DFT results

When CeTaSbO [P4/nmm, #129] is calculated with DFT-HSE06, the formation energy is -1.95 eV per atom.
When Yb2InGe2 [P4/mbm, #127] is calculated with DFT-r2SCAN, the volume-specific absorption cross-section σ_abs/V of a small sphere in H₂O (400–700 nm) is 15 μm²/μm³ and the volume-specific absorption cross-section σ_abs/V of a small sphere in H₂O (700–1350 nm) is 5.4 μm²/μm³.
When IrAl6Ge2 [P-62m, #189] is calculated with DFT-r2SCAN, the Ir 5d contribution to N(E_F) in states per eV per Ir atom is 0.10, the Al 3p contribution to N(E_F) in states per eV per Al atom is 0.11, the Ge 4s contribution to N(E_F) in states per eV per Ge atom is 0.008 and the Ge 4p contribution to N(E_F) in states per eV per Ge atom is 0.13.
When NaTl2UCl6 [C2/m] is calculated with r2SCAN+U shifted to the HSE06 gap, the n(0) is 1.85, the optical dielectric constant is 3.42, the real refractive index (589 nm) is 1.91, the long-wavelength birefringence is 0.025, the 589 nm birefringence is 0.031 and the E_onset (direct absorption, α = 1/μm) is 2.65 eV.